Simulation summary

When Mn2SiTeO7 (Cm) is calculated with PBEsol, the cell volume is 260.5 Å³, the number of formula units Z is 2 and the volume per atom is 11.84 Å³.

We ran r2SCAN on lanthanum yttrium rhodium carbide (La2YRh3C6) (C2) and found that its cell volume is 348.2 Å³, its number of formula units Z is 2 and its volume per atom is 14.51 Å³.

When CaScNi2Al4 intermetallic (Amm2) is calculated with PBEsol, the cell volume is 265.8 Å³ and the number of formula units Z is 2.

When PtAg3 intermetallic (Pmmm) is calculated with PBEsol, the cell volume is 64.44 Å³ and the number of atoms in the cell is 4.

When In3GaNAs3 (Cm) is calculated with PBEsol, the cell volume is 370.7 Å³ and the number of formula units Z is 2.

We ran PBEsol on Sr2As2O2Se3 (C2/m) and found that its cell volume is 385.9 Å³ and its number of atoms in the cell is 18.

We ran r2SCAN on Ba3MgGa3 intermetallic (P6_3/mmc) and found that its cell volume (Z = 2) is 472.8 Å³ and its volume per atom is 33.77 Å³.

We ran PBEsol+D3 on beta-cristobalite SiO2 (I-42d) (remark: doubtful: it relaxed to a cell whose proportions differ from the given one's by over 8%) and found that its cell volume (12 atoms) is 156.4 Å³.

When iridium germanide (Ir6Ge) (R-3) is calculated with r2SCAN, the cell volume (hexagonal axes) is 300.3 Å³ and the number of atoms in the cell is 21.

We ran HSE06+D3 on Pb2TeI2 (R-3m) and found that its cell volume (hexagonal axes) is 558.1 Å³ and its number of atoms in the cell is 15.

We ran r2SCAN on iron boride (FeB) (Cmcm) and found that its cell volume is 64.48 Å³ and its number of atoms in the cell is 8.

We ran AM05 on Sn3Bi intermetallic (I-42d) and found that its cell volume (Z = 4) is 462.5 Å³.

We ran r2SCAN on DyMgPd (P-62m) and found that its cell volume (Z = 3) is 192.6 Å³.

We ran r2SCAN-L on Hf2Au intermetallic (I4/mmm) and found that its cell volume is 123.1 Å³, its number of atoms in the cell is 6 and its volume per atom is 20.51 Å³.

When CrO2 (Pa-3) is calculated with r2SCAN, the cell volume is 104.8 Å³ and the number of formula units Z is 4.

When calcium ruthenium platinum silicide (CaRuPtSi2) (I-4m2) is calculated with SevenNet-l3i5 (machine-learned potential), the cell volume (10 atoms) is 172.6 Å³.